{"compound": "TiNb2B2", "space_group": "P4/mbm", "method": "DFT-r2SCAN", "superconducting gap [meV]": 0.10, "London penetration depth [nm]": 53, "coherence length [nm]": 560, "Sommerfeld coefficient with phonon enhancement [mJ/(K² mol of formula units)]": 10, "states of both spins at Fermi level [per eV per atom]": 0.61, "plasma energy [eV]": 4.5}
{"compound": "AlB2", "space_group": "P6/mmm", "method": "DFT-r2SCAN", "superconducting gap [meV]": 0.42, "gap spread [%]": 99, "London penetration depth [nm]": 26, "coherence length [nm]": 520, "Sommerfeld coefficient with phonon enhancement [mJ/(K² mol of formula units)]": 1.2, "states of both spins at Fermi level [per eV per atom]": 0.12}
{"compound": "InIrRuY2", "space_group": "Imm2", "method": "DFT-r2SCAN", "superconducting gap [meV]": 0.081, "London penetration depth [nm]": 71, "coherence length [nm]": 740, "Sommerfeld coefficient with phonon enhancement [mJ/(K² mol of formula units)]": 8.9, "states of both spins at Fermi level [per eV per atom]": 0.52, "plasma energy [eV]": 3.3}
{"compound": "SnV6Sb", "space_group": "Pm-3", "method": "PBEsol + SOC", "superconducting gap [meV]": 0.49, "gap spread [%]": 69, "London penetration depth [nm]": 89, "coherence length [nm]": 62, "Sommerfeld coefficient with phonon enhancement [mJ/(K² mol of formula units)]": 25, "states of both spins at Fermi level [per eV per atom]": 0.82}
{"compound": "Ti3C2N", "space_group": "Immm", "method": "DFT-r2SCAN", "superconducting gap [meV]": 0.080, "London penetration depth [nm]": 43, "coherence length [nm]": 1300, "Sommerfeld coefficient with phonon enhancement [mJ/(K² mol of formula units)]": 4.8, "states of both spins at Fermi level [per eV per atom]": 0.25, "plasma energy [eV]": 5.4}
{"compound": "B1 scandium monoselenide", "method": "DFT-r2SCAN", "superconducting gap [meV]": 1.9, "gap spread [%]": 62, "London penetration depth [nm]": 51, "coherence length [nm]": 31, "Sommerfeld coefficient with phonon enhancement [mJ/(K² mol of formula units)]": 6.9, "states of both spins at Fermi level [per eV per atom]": 0.60}
{"compound": "MoTaN", "space_group": "P4/nmm", "method": "PBEsol + SOC", "superconducting gap [meV]": 0.043, "gap spread [%]": 250, "London penetration depth [nm]": 42, "coherence length [nm]": 2800, "Sommerfeld coefficient with phonon enhancement [mJ/(K² mol of formula units)]": 2.1, "states of both spins at Fermi level [per eV per atom]": 0.22}
{"compound": "PtSrSb", "space_group": "P-6m2", "method": "PBEsol + SOC", "superconducting gap [meV]": 0.14, "gap spread [%]": 65, "London penetration depth [nm]": 53, "coherence length [nm]": 670, "Sommerfeld coefficient with phonon enhancement [mJ/(K² mol of formula units)]": 5.3, "states of both spins at Fermi level [per eV per atom]": 0.49}